Calculations on C14H16N14Zn (C2/m) with r²SCAN+rVV10 yield a pressure derivative of the band gap of -1.5 meV/GPa, a theoretical derivative of the band gap with respect to ln V of 0.03 eV, a theoretical a_V (lowest direct gap) of -0.02 eV and a B of 20.4 GPa.
Calculations on TiMoP2 (P-3m1) with r2SCAN yield a σ_abs/V for a small spherical nanoparticle in water at λ = 400–700 nm of 14 μm²/μm³ and a σ_abs/V for a small spherical nanoparticle in water at λ = 700–1350 nm of 4.2 μm²/μm³.
With r²SCAN+U, we obtain for NiPdO3 (R-3) an average nickel spin moment with its induced spin polarisation included of 2 μ_B.
Calculations on BaCuNpSe4 (P2_1/m) with r²SCAN+rVV10 yield a cohesive energy per atom of 4.61 eV atom⁻¹, a calculated density of 7.08 g cm⁻³ and a formation energy with SOC of -1.445 eV atom⁻¹.
Calculations on GaTiSnCl6 (C2) with r²SCAN+U+rVV10 yield a V/N of 27 Å3/atom.
Calculations on Cs2Ga6Ge3Te14 (P-3m1) with r²SCAN+rVV10 yield a principal EFG component V_zz at the Cs site of 3.34 ×10²¹ V/m², an EFG asymmetry parameter η at the Cs site of 0.00, a magnitude of the Cs quadrupole coupling constant of 0.277 MHz, a highest nuclear quadrupole resonance frequency of cesium of 0.059 MHz, a principal EFG component V_zz at the Ga site of 2.85 ×10²¹ V/m² and an EFG asymmetry parameter η at the Ga site of 0.15.
With r2SCAN, we obtain for YAs/ZnS(001) an interfacial energy of -0.58 J m⁻².
Calculations on SrMnF5 (C2/c) with r²SCAN+U (remark: elastically unstable) yield a single-crystal elastic constant C11 of 113 GPa, a single-crystal elastic constant C12 of 32.9 GPa, a single-crystal elastic constant C13 of 54.3 GPa, a single-crystal elastic constant C22 of 36.5 GPa, a single-crystal elastic constant C23 of 36.7 GPa and a single-crystal elastic constant C33 of 98.7 GPa.